With r2SCAN + SOC, we obtain for TiMnFeSi (F-43m) a local orbital moment on Ti for spin quantisation along the a axis of -0.004 μ_B, a local orbital moment on Mn for spin quantisation along the a axis of 0.028 μ_B and a local orbital moment on Fe for spin quantisation along the a axis of 0.021 μ_B. Calculations on MoFeNi2 (I4/mmm) with r2SCAN + SOC yield an orbital magnetic moment of iron with spins along c of 0.054 μ_B, an orbital magnetic moment of nickel with spins along c of 0.007 μ_B and a local orbital moment on Ni for spin quantisation along the a axis of 0.006 μ_B.